With fully quasi-harmonic phonons in HSE06 (with r2SCAN's k-mesh correction), we obtain for sodium cuprate(III) (C2/m) an αV/3 (300 K, full QHA, HSE06) of 20.9 ×10⁻⁶ K⁻¹.